crystal & space group & method & result \\
\hline
trigonal cesium gadolinium vanadium oxide (Cs3GdV2O8) & P-3m1, No. 164 & r2SCAN meta-GGA & valence band effective density of states Nv at 300 K 3.2e+20 cm^-3; splitting between the top valence band and the next same-spin band 0.00 eV; separation of the valence-band edges of the two spin channels 0.06 eV \\
BiNiV2O8 & P-3m1 & r²SCAN+U & valence band effective density of states Nv at 300 K 2.9e+20 cm^-3; splitting between the top valence band and the next same-spin band 0.68 eV; separation of the valence-band edges of the two spin channels 0.60 eV \\
RbIn2TiI6 & P1 & r²SCAN+U+rVV10 & valence band effective density of states Nv at 300 K 7.6e+19 cm^-3; splitting between the top valence band and the next same-spin band 0.19 eV; separation of the valence-band edges of the two spin channels 0.01 eV \\
triclinic barium lead americium oxide (Ba2PbAmO6) & P-1, No. 2 & r2SCAN meta-GGA & valence band effective density of states Nv at 300 K 3.8e+19 cm^-3; splitting between the top valence band and the next same-spin band 0.48 eV; separation of the valence-band edges of the two spin channels 1.53 eV \\
trigonal calcium mercury uranium bromide (CaHgUBr6) & P-31c, No. 163 & r²SCAN+rVV10 & valence band effective density of states Nv at 300 K 1.5e+19 cm^-3; splitting between the top valence band and the next same-spin band 0.08 eV; separation of the valence-band edges of the two spin channels 0.21 eV \\
monoclinic potassium strontium vanadium fluoride (K2SrV3F12) & C2/m, No. 12 & r²SCAN+U & valence band effective density of states Nv at 300 K 1.5e+20 cm^-3; splitting between the top valence band and the next same-spin band 0.20 eV \\
monoclinic thallium magnesium vanadium bromide (TlMgVBr6) & C2, No. 5 & r²SCAN+U+rVV10 & valence band effective density of states Nv at 300 K 9.7e+19 cm^-3; splitting between the top valence band and the next same-spin band 0.14 eV; separation of the valence-band edges of the two spin channels 0.01 eV \\
K2VBr4 & Cmmm & r²SCAN+U+rVV10 & valence band effective density of states Nv at 300 K 1.5e+20 cm^-3; splitting between the top valence band and the next same-spin band 0.11 eV; separation of the valence-band edges of the two spin channels 1.54 eV \\